Calculated properties

crystal; space group; case; functional; remark; result
AlB2-type tantalum diboride; -; uniaxial strain ∥ [11-20]: +3.6%, transverse dimensions constant; r²SCAN; -; "mean nearest-neighbor separation 1.996 Å; minimum first-shell distance around Ta 2.439 Å; maximum distance from Ta to its first-shell neighbors 2.469 Å"
Ca2MgSb2; Cmc21; -; r2SCAN + spin-orbit coupling; The undoped crystal's own electrons and holes change the coefficient by 10 μV/K or more up to 10¹⁸ per cm³ at 900 K, and the second set's often at heavier doping and lower temperature too. Those values hang on the gap, and on giving electrons and holes the same relaxation time. r2SCAN usually makes a gap too narrow. HSE06 gives these bands a gap of 0.85 eV; "intrinsic carrier concentration ni at T = 600 K 2.6e+16 cm⁻³; intrinsic carrier concentration ni at T = 900 K 5e+17 cm⁻³"
Ge6SiC; P3m1; biaxially strained by -2.4% in the (0001) plane; N12; -; "density of states N(E) averaged over approximately EF ± 0.2 eV 0.088 states/eV per atom; ΔE vs. the undeformed cell 14.15 meV per atom; mean biaxial stress (tension positive) -4.849 GPa"
quadruple perovskite CaCu3Mn4O12; Im-3; at a temperature of 600 K; r2SCAN+U; -; "κ_lat without phonon-isotope scattering 7.7 W m⁻¹ K⁻¹; isochoric heat capacity per unit volume 4.10 MJ/(m³ K); anharmonic phonon linewidth as a percentage of phonon frequency (weighted by heat capacity) 2.5; force from third-order IFCs as % of that from second-order IFCs at classical thermal displacements 20"